Calculated properties

glassy MnB (atomic ratio Mn:B = 71:29) by DFT-r2SCAN (remark: a learned potential made the glass) => density 6.23 g/cm³
GeO (germanium monoxide) (space group Imm2, no. 44), at 2 GPa by r2SCAN+rVV10 => longest distance from O to its first shell of neighbours 1.949 Å, change in volume -12.40 %
KSi2O3N (space group P6322, no. 182) by DFT-r2SCAN => electrons per atom (filled shells, K 3p) 6.0, band centre from the valence band top (filled shells, K 3p) -12.26 eV, electrons per atom (filled shells, Si 3p) 1.0, band centre from the valence band top (filled shells, Si 3p) -5.55 eV, electrons per atom (filled shells, O 2p) 5.2, band centre from the valence band top (filled shells, O 2p) -4.38 eV
LaRuAsO (space group P4/nmm) by DFT-r2SCAN => field gradient Vzz (O) 0.51 ×10²¹ V/m², field gradient's asymmetry (O) 0.00, quadrupole coupling size (O) 0.314 MHz, highest NQR line (O) 0.094 MHz
Rb2Mn3Se4 (space group Ibam, no. 72), at 300 K by r2SCAN+rVV10 => cubic forces at classical thermal displacements percent of harmonic 24, four phonon percent of heat carrying phonons scattering 17, tunnelling percent of conductivity 10
Ca3PbF8 (space group Pm-3m, no. 221), +1.6% biaxial strain in the (001) plane by B3PW91 => computed band gap 6.78 eV
Rb4RaCl6 (space group Cmcm, no. 63) by r2SCAN+rVV10 => mean Bader basin volume (Rb) 28.5 Å³, mean Bader basin volume (Ra) 31.8 Å³, mean Bader basin volume (Cl) 38.1 Å³
Pd2Cu3Au3 (space group P2/m, no. 10) by DFT (LDA) => density of states within about 0.2 eV of the Fermi level 0.435 states/eV per atom
Ti4GaPN2 (space group P-6m2, no. 187) by DFT-r2SCAN => absorption of a small sphere in water (400 to 700 nm) 14 μm²/μm³, absorption of a small sphere in water (700 to 1350 nm) 5.1 μm²/μm³
Ca7Zr4VO16 (space group Cm, no. 8) by DFT-r2SCAN (remark: the magnetic order is undecided) => net moment 0.11 μB/atom
Sc6BiAs2P3 (space group C2/m, no. 12) by DFT-r2SCAN => permittivity at 633 nm (ε1) 8.2, permittivity at 633 nm (ε2) 13
SrLaPS (space group R3m) by r2SCAN+SOC => volume 28.1 Å³/atom